Computed values

Compound	Space group	Case	measured	Theory	Remark	Result
WMoGeSi3	Cm	-	-	hybrid DFT (HSE06)	-	average volume per atom 13.7 Å³ per atom
V3MoO6	R3	-	-	r2SCAN+U shifted to the HSE06 gap	-	RI at 589 nm (polarization ⊥ c) 2.71; refractive index for 589 nm light polarised parallel to the c-axis 2.73
rhombohedral PaRb4Sc3Se8	R-3m	-	-	r2SCAN+rVV10	-	Fermi-level density of states 0.58 per eV per atom
cubic AlNbO6Pb2	Fm-3m	-	-	vdW-DF2	-	lowest ω_opt(Γ) (< 0 if imaginary) 37.96 cm^-1
Mg4VO5	R-3m	temperature: 300	-	r2SCAN+U	-	four-phonon scattering fraction for heat-carrying modes at 300 K from the Boltzmann transport equation with r2SCAN+U 10.2 %; thermal-conductivity-weighted median phonon mean free path Λ_50 at 300 K (Boltzmann transport, r2SCAN with Hubbard U) 26.4 nm; relative increase in r²SCAN+U κ_ph at T = 300 K with isotope scattering switched off 9.4 %
2H-tungsten diselenide	-	-	-	HSE06+D3	-	lowest ω_opt(Γ) (< 0 if imaginary) 20.78 cm^-1
tetragonal Ti4W	I4/m	-	-	DFT (PBEsol)	-	lowest ω_opt(Γ) (< 0 if imaginary) 96.69 cm^-1
rhombohedral Te8Tl3Y3Zr	R-3m	-	-	DFT (r2SCAN)	-	lowest ω_opt(Γ) (< 0 if imaginary) 25.98 cm^-1; mean κ_lat (T = 300 K) 0.765 W/(m·K); in-plane (⊥ c) lattice thermal conductivity at 300 K 0.873 W/(m·K); c-axis κ_lat at 300 K 0.551 W/(m·K); average κ_L at 300 K (isotopically pure) 0.768 W/(m·K)
PaVCl6	C2/m	-	-	r2SCAN+U+rVV10	-	Pa magnetic moment 0.96 μB; V magnetic moment 2.45 μB
IrSbAs	P21/c	-	IrSbAs (phase not stated): band gap = 0.4 eV (ceramic, thermal gap, approximate, from data up to 800 K, resistivity vs temperature)	hybrid DFT (HSE06)	-	calculated minimum direct energy gap 1.01 eV; calculated band gap including spin-orbit coupling 0.57 eV; calculated min. direct gap (incl. SOC) 1.01 eV
tetragonal InPd5Te	P4/mmm	-	-	DFT (r2SCAN)	-	Pd 4d projected DOS at the Fermi level (states/eV per Pd atom) 0.31; In 5s projected DOS at the Fermi level (states/eV per In atom) 0.030; In 5p projected DOS at the Fermi level (states/eV per In atom) 0.33; Te 5s projected DOS at the Fermi level (states/eV per Te atom) 0.085; Te 5p projected DOS at the Fermi level (states/eV per Te atom) 0.51
cubic AlCoRuTa	F-43m	-	-	DFT (r2SCAN)	-	d(log moment)/d(log volume) 1.39; bulk modulus 227 GPa
α-alumina	-	Hf on the Al site next to a vacant O site	-	hybrid DFT (HSE06)	-	complex binding energy ((Hf_Al-Va_O)′′′ formed from Hf_Al′ + Va_O′′, positive = bound) 3.47 eV
GeV2O6	P-1	-	-	r2SCAN+U	-	opposite-spin valence band edge below the VBM 1.35 eV; opposite-spin conduction band edge above the CBM 0.75 eV
tetragonal Ca2GaP3Pt7	I-4m2	-	-	DFT (r2SCAN)	-	Ca 3d projected DOS at the Fermi level (states/eV per Ca atom) 0.14; Pt 5d projected DOS at the Fermi level (states/eV per Pt atom) 0.32; Ga 4s projected DOS at the Fermi level (states/eV per Ga atom) 0.049; Ga 4p projected DOS at the Fermi level (states/eV per Ga atom) 0.12; P 3p projected DOS at the Fermi level (states/eV per P atom) 0.30
monoclinic I4NaO12Y	Cc	-	-	r2SCAN+rVV10	-	overall nucleus-to-nucleus thickness of the 2D sheet 15.64 angstrom; bulk layer spacing d 15.50 angstrom; min. interlayer contact length 2.51 angstrom
cubic AgCuInSc(110) slab	F-43m	t_film = 6.9 Å	-	hybrid DFT (HSE06)	-	E_vac − E_F 4.18 eV
tetragonal sodium aluminate	I-42d	-	-	DFT (r2SCAN)	-	calculated band gap 4.90 eV
tetragonal RbS4Y	P4/nbm	600 K	-	DFT (r2SCAN)	-	cubic-to-harmonic force ratio in percent at classical thermal displacements 27; percentage contribution of four-phonon processes to the scattering of heat-carrying phonons 16; wave-like tunneling share of κ_L in percent 14
trigonal ordered Mg0.5Cd0.5Te	P3m1	vacant Te site, at (0, 0, 0.63), Wyckoff 1a	-	r2SCAN+rVV10 with HSE06 band edges	further charges may be stable	charge-state transition level (+2/0) referenced to the VBM 0.97 eV; charge-state transition level (+2/0) under the CBM 1.25 eV; charge-state transition level (0/−2) referenced to the VBM 2.01 eV; charge-state transition level (0/−2) under the CBM 0.22 eV
orthorhombic BaHgK2Sb2	Pmc2_1	-	-	r2SCAN+rVV10	-	EFG V_zz (Ba) 5.09 ×10²¹ V/m²; EFG asymmetry (Ba) 0.05; size of the Ba NMR quadrupolar coupling C_Q 29.1 MHz; highest nuclear quadrupole resonance frequency of barium 14.5 MHz
NaCl-type calcium telluride	-	300 K	-	r2SCAN+rVV10	-	frequency at 50% cumulative lattice thermal conductivity for 100 nm grains 70 cm^-1; frequency at 90% cumulative lattice thermal conductivity for 100 nm grains 103 cm^-1
CmPt2	Fd-3m	-	-	hybrid DFT (HSE06)	-	magnetization M 2.37 μB per atom
orthorhombic Ca3Cu4Sn4(001) slab	Immm	-	-	DFT (r2SCAN)	-	surface energy per unit area 0.83 J/m^2